According to r2SCAN meta-GGA, Cr2O3F (Pmn21) has a modulus of rigidity of 97 GPa and a Young's modulus E of 253 GPa.

According to r2SCAN + SOC, Y₂CF₂ (P3̄m1) (remark: The undoped crystal's own electrons and holes change the coefficient by 10 μV/K or more up to 10¹⁸ per cm³ at 900 K, and the second set's often at heavier doping and lower temperature too. Those values hang on the gap, and on giving electrons and holes the same relaxation time. r2SCAN usually makes a gap too narrow. HSE06 gives these bands a gap of 1.94 eV) has a ratio of electrical conductivity to relaxation time at 900 K without doping of 0.0042 ×10¹⁸ per Ω m s.

According to HSE06+D3, GaSbI (Pnna) has a net spin moment of 0.00 μ_B/atom.

According to r2SCAN meta-GGA, hcp elemental erbium has a colour parameter L* of 78, a CIELAB red-green coordinate a* of -2, a b* of 0.00 and a CIELAB chroma of 2.